First-principles data

VFe₃Se₄ in P4̄3m, no. 215
functional: r²SCAN+SOC
remark: doubtful; another spin order may be lower
total spin moment: 8.99 μB per formula unit

Tl₂LiMnH₆ in P3̄m1, no. 164
functional: r²SCAN+rVV10
remark: another spin order may be lower
total spin moment: 2.0 μB per formula unit

GaVI₄ in P2/m, no. 10
functional: r²SCAN+U+rVV10
total spin moment: 0.00 μB per formula unit

Mg₄Ce₂PtCu in Amm2, no. 38
functional: DFT-PBEsol
remark: another spin order may be lower
total spin moment: 1.66 μB per formula unit